PBEsol run on In4N2PAs (P3m1) finished: volume = 20.6 A^3/atom
r2SCAN run on VRu2Ir6 (C2/m) finished: volume = 13.9 A^3/atom
HSE06 run on kesterite copper zinc germanium sulfide finished: volume = 18.9 A^3/atom
r2SCAN+rVV10 run on C16H12F4N2O3S (P-1) finished: volume = 9.9 A^3/atom
AM05 run on In3BN2P2 (P3m1), at 1.5 GPa finished: volume = 16.9 A^3/atom
r2SCAN+rVV10 run on Ba2SrAl2As4 (C2/m) finished: volume = 27.9 A^3/atom
PET-OMat-S (machine-learned potential) run on Rb2Mg2PSb (P4mm) finished: volume = 31.1 A^3/atom
r2SCAN run on VW3Cr4 (P4/mmm) finished: volume = 13.4 A^3/atom